At the G0W0 from r²SCAN (with r²SCAN's spin-orbit coupling added) level, Li3YBi2S6 [P-3m1] shows a computed smallest direct gap from G0W0 with spin-orbit coupling of 1.69 eV and a computed G0W0+SOC direct–fundamental gap difference of 0.02 eV.
At the G0W0 from r²SCAN (with r²SCAN's spin-orbit coupling added) level, Cs2TlSbI6 [I4/m] shows a computed smallest direct gap from G0W0 with spin-orbit coupling of 1.48 eV and a computed G0W0+SOC direct–fundamental gap difference of 0.00 eV.